Ti4Co5Ni (P4/mmm, No. 123) by DFT-r2SCAN -> shear modulus μ 93.3 GPa, Young's modulus 236 GPa, Poisson ratio 0.26, crystallographic density D_x 7.06 g/cm3, bulk modulus B 166 GPa, universal anisotropy factor A_U 0.12